| Crystal | Space group | Method | Unit-cell volume (Z = 1) [Å³] | Volume per atom [Å³] |
|---|---|---|---|---|
| tetragonal Ca2LaAlO | P4/mmm, tetragonal | r²SCAN | 118.0 | 23.61 |